Simulation summary

Mg4ZnCd3Al4 intermetallic in P-43m, #215 / hybrid DFT (HSE06) / lowest optical phonon at the zone centre (negative if imaginary) 71.48 cm⁻¹
B4 P3 Sb1 in Amm2, #38, +1.5% uniaxial strain along [001] / DFT (r2SCAN) / lowest optical phonon at the zone centre (negative if imaginary) 138.6 cm⁻¹ / mean lattice thermal conductivity at 300 K 148.3 W/(m K) / mean lattice thermal conductivity at 300 K with a single isotope of each element 167.3 W/(m K)